Computed values

Q: What does PET-MAD-S 1.6 (machine-learned potential) give for Zr2GeC MAX phase?
A: The cell volume V is 132.5 Å³ and the number of formula units Z is 2.